Compound; Space group; Theory; Remark; Result
rhombohedral VSe2H; R3m; vdW-DF3-opt1; -; unit-cell volume (hexagonal axes, Z = 3) 177.2 Å³
monoclinic zirconium selenide (ZrSe3); P21/m; r2SCAN+rVV10; -; unit-cell volume (Z = 2) 193.0 Å³
tetragonal zirconium tin telluride (ZrSnTe); P4/nmm; r²SCAN; -; unit-cell volume (Z = 2) 147.4 Å³
orthorhombic hafnium tantalum titanium silicide (HfTaTi2Si4); Pmmm; PET-OMAD-S (machine-learned potential); -; "unit-cell volume 122.5 Å³; number of formula units Z 1"
tetragonal HgSnPo; P4/nmm; r2SCAN+rVV10; -; "unit-cell volume (Z = 2) 187.1 Å³; volume per atom 31.18 Å³"
Mn4Pt9Au3; Pm-3m; r²SCAN; -; unit-cell volume (32 atoms) 493.1 Å³
orthorhombic MgCdZnHgTe4; Aem2; PET-MAD-S 1.6 (machine-learned potential); -; "unit-cell volume 1058 Å³; number of formula units Z 4"
BaSrIn4O8; Pm; rSCAN; -; "unit-cell volume 213.5 Å³; number of formula units Z 1"
rhombohedral KSn2(PO4)3; R-3c; r²SCAN; -; unit-cell volume (hexagonal axes, 108 atoms) 1499 Å³
tetragonal In2PSb; P-4m2; MACE-MPA-0+D3(BJ) (machine-learned potential); -; unit-cell volume (4 atoms) 120.4 Å³
hexagonal strontium indium phosphide (SrIn2P2); P63/mmc; HSE; -; "unit-cell volume 262.9 Å³; number of atoms in the cell 10"
hexagonal titanium indium oxide (Ti4InO3); P63/mmc; GGA-PBEsol; -; "unit-cell volume 187.1 Å³; number of formula units Z 2; volume per atom 11.69 Å³"
RuN2; Pnnm; HSE12s; -; "unit-cell volume 52.63 Å³; number of atoms in the cell 6"
trigonal CdZn5SeTe5; P3m1; r2SCAN+D3(BJ); -; "unit-cell volume 337.3 Å³; number of atoms in the cell 12"
hexagonal iron silicide (FeSi2); P6/mmm; r2SCAN+rVV10; -; unit-cell volume (3 atoms) 38.77 Å³
Mg4LaY; F-43m; WC; -; "unit-cell volume 629.9 Å³; number of atoms in the cell 24"
tetragonal hafnium tin sulfide (HfSnS4); I-4; PET-MAD-S 1.6+D3(BJ) (machine-learned potential); -; "unit-cell volume 330.4 Å³; number of formula units Z 2; volume per atom 27.53 Å³"
tetragonal rubidium copper fluoride (Rb2CuF5); P4/mmm; SevenNet-l3i5 (machine-learned potential); not the ground state; "unit-cell volume 153.0 Å³; number of atoms in the cell 8"
tetragonal calcium gold silicide (CaAuSi); P4/nmm; GGA-PBEsol; -; "unit-cell volume 126.6 Å³; number of formula units Z 2; volume per atom 21.10 Å³"
FeNi4; I4/m; r²SCAN; -; unit-cell volume (Z = 2) 107.8 Å³
BaRhBi3; I4mm; r2SCAN+rVV10; -; unit-cell volume (Z = 2) 296.3 Å³
MgNi2Al; Fm-3m; r²SCAN; -; unit-cell volume (Z = 4) 200.3 Å³
BiSbSe2Te; P3m1; HSE06+D3(BJ); -; "unit-cell volume 142.1 Å³; number of atoms in the cell 5"
trigonal Se; P3221; SevenNet-0+D3(BJ) (machine-learned potential); -; "unit-cell volume 79.00 Å³; number of atoms in the cell 3"